With r²SCAN, we obtain for TaTi3 [Fm-3m] a net magnetic moment of 1.41 μB per formula unit.
Calculations on Gd3BiO4Br4 [Amm2] with r²SCAN (remark: the magnetic order is undecided) yield a net magnetic moment of 0.00 μB per formula unit.
Calculations on Ta18W12TlIn5 [Pmm2] with r²SCAN yield a net magnetic moment of 0.00 μB per formula unit.
Calculations on Ag3MgAu6Al2O6 [Cm] with r²SCAN yield a net magnetic moment of 0.00 μB per formula unit.
With HISS, we obtain for Sr2CoO2Cl2 [I4/mmm] (remark: other calculations of this phase find no net moment) a net magnetic moment of 3.00 μB per formula unit.
With r²SCAN, we obtain for Fe6RuBe2 [R-3] a net magnetic moment of 15.10 μB per formula unit.
With r²SCAN+U, we obtain for NaTl2CrF6 [Fm-3m] a net magnetic moment of 3.0 μB per formula unit.
Calculations on HfRh2Co [P4/mmm] with TASK yield a net magnetic moment of 2.44 μB per formula unit.
With r²SCAN+U, we obtain for RbCrHfF7 [Cmc21] (remark: the magnetic order is undecided) a net magnetic moment of 4.0 μB per formula unit.
Calculations on TiV2Cl6 [C2/m] with r²SCAN+U+rVV10 yield a net magnetic moment of 0.00 μB per formula unit.
With r²SCAN, we obtain for CdMo6Se8 [R-3] a net magnetic moment of 0.00 μB per formula unit.
Calculations on Ba4Pt2HfTiO12 [R3m] with r²SCAN+rVV10 yield a net magnetic moment of 0.00 μB per formula unit.
Calculations on LaAu2Ge2 [I4/mmm] with r²SCAN yield a net magnetic moment of 0.00 μB per formula unit.
Calculations on Co2Mn10S7 [P-4m2] with r²SCAN yield a net magnetic moment of 0.00 μB per formula unit.
Calculations on K2LiBO3 [C2] with r²SCAN yield a net magnetic moment of 0.00 μB per formula unit.
With r²SCAN+U, we obtain for MnSbO2(PO4) [Pbcn] a net magnetic moment of 0.00 μB per formula unit.
Calculations on Nb2TcB2 [P4/mbm] with r²SCAN yield a net magnetic moment of 0.00 μB per formula unit.
With r²SCAN+U, we obtain for FeTaO4 [P-421m] a net magnetic moment of 0.00 μB per formula unit.
With HSE06+D3, we obtain for HgNO3 [P21] a net magnetic moment of 0.00 μB per formula unit.
With PBEsol, we obtain for MnTa2NbO8 [Imm2] (remark: not the ground state) a net magnetic moment of 4.03 μB per formula unit.
Calculations on LiFe2F6 [C2] with r²SCAN yield a net magnetic moment of 3.00 μB per formula unit.
Calculations on AgNi6Au [P4/mmm] with r²SCAN (remark: another spin order may be lower) yield a net magnetic moment of 3.70 μB per formula unit.
Calculations on AgTeO3 [R-3] with r²SCAN yield a net magnetic moment of 0.00 μB per formula unit.
With r²SCAN, we obtain for Ca2BN2(N3) [I-4m2] a net magnetic moment of 0.00 μB per formula unit.
With r²SCAN+U, we obtain for K4NaPu3O12 [C2/m] a net magnetic moment of 3.0 μB per formula unit.
Calculations on Rb2CuScF6 [Fm-3m] with r²SCAN yield a net magnetic moment of 0.00 μB per formula unit.
Calculations on Zr3NbWMoB2N4 [Amm2] with r²SCAN yield a net magnetic moment of 0.00 μB per formula unit.
Calculations on ZnSc6S4 [Cmcm] with r²SCAN yield a net magnetic moment of 0.00 μB per formula unit.
With LDA (VWN), we obtain for CoPdFe [P-3m1] (remark: another spin order may be lower) a net magnetic moment of 4.62 μB per formula unit.
With PBE+D3(BJ), we obtain for VWS3Se [P3m1] (remark: another spin order may be lower) a net magnetic moment of 0.73 μB per formula unit.
With LDA, we obtain for CoPtNi [P3m1] (remark: another spin order may be lower) a net magnetic moment of 2.62 μB per formula unit.
With HSE06, we obtain for Na3BO3 [Pmmn] a net magnetic moment of 0.00 μB per formula unit.